## CuAu-ordered InAlAs2 [P-4m2]
a calculation of effective masses (r²SCAN on HSE06's structure, without spin-orbit coupling) results
holes' distance to the next band at their edge: 0.00 eV